First-principles data

Compound & Space group & System & Method & Remark & Result \\
\hline
CaMg3Al8 & P3m1 & - & DFT-r2SCAN & metallic, and in good metals electrons carry most of the heat & bulk over shear modulus 2.18; longitudinal sound speed 6.67 km/s; transverse sound speed 3.56 km/s; mean sound speed 3.97 km/s; Debye temperature 443 K; minimum lattice thermal conductivity 1.1 W/(m K) \\
KBaYSi2O7 & P21/c & F-for-O substitution, 4e Wyckoff site, (x, y, z) = (0.26, 0.54, 0.63) & DFT-HSE06 & - & transition level above valence band (+1/-1) 5.31 eV; transition level below conduction band (+1/-1) 1.18 eV \\